Ni(111) on La2SiO5(−101) (X1 oxyorthosilicate structure) | r2SCAN+rVV10 with HSE06 band edges | n-type Schottky barrier height 2.83 eV
orthorhombic Ni₃B (011) on a cubic La₂Hf₂O₇ (110) substrate | r2SCAN+rVV10 with HSE06 band edges (remark: this method failed a lab check: a barrier's change between two metals on one substrate) | n-type Schottky barrier height 2.46 eV | p-type Schottky barrier height 3.45 eV
cubic PdCu₃ (111) on a hexagonal AcBr₃ (10-10) substrate | r2SCAN+rVV10 with HSE06 band edges (remark: this method failed a lab check: a barrier's change between two metals on one substrate) | n-type Schottky barrier height 1.66 eV | p-type Schottky barrier height 3.26 eV
interface between PdCoO₂ and β-Ga₂O₃ (001) | r2SCAN with HSE06 band edges (remark: this method failed its lab check) | n-type Schottky barrier height 1.47 eV | p-type Schottky barrier height 2.71 eV [expt.: PdCoO2 on Ga2O3 (β): Schottky barrier for electrons = 1.78 eV (single crystal, (-201) face, after 10^8 switching cycles)]